First-principles data

hexagonal F14Mg3Sr4 (#189), positive charge carriers (holes) by r2SCAN + SOC (remark: The holes are so heavy that they may hop rather than move in bands, which the calculation assumes) → maximum PF/τ at 300 K 6.0 ×10¹⁰ W/(m K² s), maximum PF/τ at 600 K 7.0 ×10¹⁰ W/(m K² s), maximum PF/τ at 900 K 6.9 ×10¹⁰ W/(m K² s)
orthorhombic P3Ti5 (#62) by r2SCAN meta-GGA → magnetization M 0.00 Bohr magnetons per atom
triclinic Ag4GaMg2 (#1) by r2SCAN meta-GGA → plasma frequency ωp 5.83 eV, root-mean-square Fermi velocity 9.41 ×10⁵ m/s, ρ0 × λ 14.5 ×10⁻¹⁶ Ω m², smallest principal plasma frequency 5.43 eV, maximum plasma frequency 6.27 eV, electrical resistivity times electron mean free path (ρ·λ) for transport along the best axis 12.9 ×10⁻¹⁶ Ω m²
rhombohedral AgPdSe2 (#160) by r2SCAN meta-GGA → width of the hyperbolic region 0.00 eV, average interband contribution to Im(ε) in the 800–2500 nm range 25
monoclinic BiMgO3 (#14), conduction electrons by HSE06 + SOC → maximum power factor divided by relaxation time at 300 K with a Seebeck coefficient magnitude of at least 100 μV/K 5.0 ×10¹⁰ W/(m K² s)
monoclinic Al3Si3Ta4 (#10), (1+1) SL by GGA-PBEsol → calculated electronic band gap 0.00 eV
A15 Mo3Ge (Pm-3n) by LAK → formation energy from the elements -0.13 eV per atom [expt.: formation enthalpy -21 kJ/mol]
trigonal MnS14Sn2Y6 (#143) by r2SCAN meta-GGA → S 3p orbital occupancy per atom 4.8, VBM-referenced center of mass of the occupied S 3p partial DOS -2.73 eV
orthorhombic GeO8Zr3 (#42) by HSE12 → calculated largest Eg near the Fermi energy 6.272 eV, calculated energy gap between occupied and unoccupied states 6.272 eV
orthorhombic I5InNa4 (#71) by GGA-PBEsol → lowest zone-center optical phonon frequency (negative if imaginary) 24.67 1/cm, average ε∞ 4.376, n∞ (orientational average) 2.092
NiPtNbO6 (P42nm) by r2SCAN+U → density of electronic states at εF 0.30 per eV per atom
rhombohedral Mg2Pd2Sn2Sr (#166) by r2SCAN meta-GGA → 11 component of the elastic stiffness tensor in Voigt notation 127 GPa, 12 component of the elastic stiffness tensor in Voigt notation 53.5 GPa, 13 component of the elastic stiffness tensor in Voigt notation 29.2 GPa, 33 component of the elastic stiffness tensor in Voigt notation 81.5 GPa, 44 component of the elastic stiffness tensor in Voigt notation 24.8 GPa, 14 component of the elastic stiffness tensor in Voigt notation 19.6 GPa